{"compound": "K₂AcPuO₆", "space_group": "P2₁/c", "method": "r2SCAN shifted to the HSE06 gap", "RI (long-wavelength limit)": 2.07, "high-frequency dielectric constant": 4.28, "refractive index at a wavelength of 589 nm": 2.17, "optical birefringence (λ → ∞)": 0.002, "Δn at 589 nm": 0.002, "constringence": 13}
{"compound": "RbPbPS₄", "space_group": "Pnma", "method": "r2SCAN+rVV10", "bulk modulus K [GPa]": 22}